Calculated properties

Q: What does r2SCAN give for chalcopyrite-type LiPN2 (1 0 1) (remark: may be polar)?
A: The surface formation energy is 2.4 J/m^2.

Task: estimate the r2SCAN result for the (010) surface of MgVO3 (Cmcm).
Answer: surface formation energy 0.9 J/m^2

Task: estimate the r2SCAN result for tetragonal Co2ZnGa (1 1 2) (I4/mmm) (terminated by Co2ZnGa over Co2ZnGa).
Answer: surface formation energy 1.6 J/m^2

Task: estimate the r2SCAN result for the (11-20) surface of K2Ca(SO4)2 (R-3m).
Answer: surface formation energy 0.4 J/m^2

Task: estimate the r2SCAN result for orthorhombic Al2TiO5 (0 1 0) (Cmc2_1) (terminated by O over O and Ti).
Answer: surface formation energy 1.5 J/m^2

Q: What does r2SCAN+rVV10 give for double perovskite Cs2LiLuCl6 (1 0 0) (terminated by a half-occupied layer of Cs2Cl2 over LiLuCl4)?
A: The surface formation energy is 0.3 J/m^2.

Task: estimate the r2SCAN+rVV10 result for rhombohedral Ti3ON (11-23) (R3c).
Answer: surface formation energy 2.2 J/m^2

Task: estimate the HSE06 result for orthorhombic BaCrO4 (0 0 1) (Cmcm) (7.9 Å thick).
Answer: surface formation energy 0.2 J/m^2

Task: estimate the r2SCAN+rVV10 result for hexagonal CaLaGa4 (10-12) (P6/mmm).
Answer: surface formation energy 1.1 J/m^2

Q: What does HSE06 give for the (110) surface of NaSrAs (F-43m) (15.1 Å film)?
A: The surface formation energy is 0.5 J/m^2.

Task: estimate the r2SCAN result for monoclinic FeCo6 (3 1 1) (C2/m).
Answer: surface formation energy 2.5 J/m^2

Q: What does PBEsol give for orthorhombic AgSbS (1 0 0) (Pnma) (18.5 Å thick)?
A: The surface formation energy is 0.3 J/m^2.